DFT results

WI2Cl2 in Cmmm by r2SCAN+U+rVV10 -> sizes of spin moments (with spin-orbit coupling, W) 1.24 μB, net spin moment (with spin-orbit coupling) 1.96 μB per formula unit
rhombohedral Ba2Li2O6Pu in R-3m by r2SCAN+U -> sizes of spin moments (with spin-orbit coupling, Pu) 1.96 μB
FrRb(O2)2 in C2/m by r2SCAN -> sizes of spin moments (with spin-orbit coupling, O) 0.32 μB, net spin moment (with spin-orbit coupling) 2.00 μB per formula unit
La8Bi5Sb in I-4 by r2SCAN+rVV10 -> sizes of spin moments (with spin-orbit coupling, La) 0.25 μB, net spin moment (with spin-orbit coupling) 4.74 μB per formula unit
Rb2Mn2USe6 in C2/m by r2SCAN+rVV10 -> sizes of spin moments (with spin-orbit coupling, Mn) 4.15 μB, sizes of spin moments (with spin-orbit coupling, U) 1.33 μB, net spin moment (with spin-orbit coupling) 9.92 μB per formula unit
monoclinic Br7In3Pa in Cm by r2SCAN+rVV10 -> sizes of spin moments (with spin-orbit coupling, Pa) 0.88 μB, net spin moment (with spin-orbit coupling) 0.93 μB per formula unit
rhombohedral EuO4Pa in R-3m by r2SCAN -> sizes of spin moments (with spin-orbit coupling, Eu) 5.98 μB, net spin moment (with spin-orbit coupling) 5.98 μB per formula unit
monoclinic BrF6Pu in C2/m by r2SCAN+rVV10 -> sizes of spin moments (with spin-orbit coupling, Pu) 2.46 μB
tetragonal Cl2Cs2NpS2 in I4/mmm by r2SCAN+rVV10 -> sizes of spin moments (with spin-orbit coupling, Np) 2.73 μB
monoclinic Li3Ni2O6Os in C2/m by r2SCAN+U -> sizes of spin moments (with spin-orbit coupling, Ni) 1.65 μB, sizes of spin moments (with spin-orbit coupling, Os) 1.36 μB
cubic Cl6NiPbRb2 in Fm-3m by r2SCAN+U+rVV10 -> sizes of spin moments (with spin-orbit coupling, Ni) 1.64 μB
tetragonal Al5Co2Hf2Mn in P4/mbm by r2SCAN -> sizes of spin moments (with spin-orbit coupling, Mn) 3.63 μB
monoclinic AmNa5NbP4 in Cc by r2SCAN -> sizes of spin moments (with spin-orbit coupling, Am) 6.14 μB, net spin moment (with spin-orbit coupling) 6.85 μB per formula unit
monoclinic Ba3O9SrU2 in C2 by r2SCAN+U -> sizes of spin moments (with spin-orbit coupling, U) 0.82 μB
tetragonal FeHfRuTi in P4mm by r2SCAN -> sizes of spin moments (with spin-orbit coupling, Hf) 0.15 μB, sizes of spin moments (with spin-orbit coupling, Ti) 0.34 μB, sizes of spin moments (with spin-orbit coupling, Fe) 1.27 μB
monoclinic I6PuSb in C2 by r2SCAN+rVV10 -> sizes of spin moments (with spin-orbit coupling, Pu) 4.76 μB, net spin moment (with spin-orbit coupling) 4.87 μB per formula unit